DFT results

| compound | symmetry | case | method | strain perpendicular to the (001) plane [%] |
|---|---|---|---|---|
| InPt<sub>2</sub>U | I4/mmm, tetragonal | (001) in-plane biaxial strain of +2% | GGA-PBEsol | -2.381 |
| SrCu2Se4 | I41/a | +2.4% biaxial strain in the (001) plane | r2SCAN meta-GGA | -2.362 |
| CoGaNi<sub>2</sub> | P4/mmm, tetragonal | (001) in-plane biaxial strain of -2% | r2SCAN meta-GGA | 2.474 |
| GeYZn<sub>2</sub> | P4/mmm, tetragonal | (001) in-plane biaxial strain of +1.6% | r2SCAN meta-GGA | -0.869 |
| Lu4CuIn3 | P4/mmm | +2.4% biaxial strain in the (001) plane | r2SCAN meta-GGA | -3.125 |
| tin dioxide | Pbca, orthorhombic | (001) in-plane biaxial strain of +1.5% | HSE06 hybrid DFT | -1.431 |
| Ir<sub>3</sub>Si | I4/mcm, tetragonal | (001) in-plane biaxial strain of +3% | r2SCAN meta-GGA | -2.692 |
| K2TeBr4I2 | I4/m | -3% biaxial strain in the (001) plane | r2SCAN meta-GGA | 2.284 |
| Co<sub>2</sub>SnTi | P4/mmm, tetragonal | (001) in-plane biaxial strain of +1% | r2SCAN meta-GGA | -0.724 |